Simulation summary

Calculations on BiOI(001) grown on trigonal La2O3(0001) with r2SCAN+rVV10 yield a work of separation of 0.276 J/m², a shortest distance across of 3.30 Å and an interface dipole of -0.0563 eV.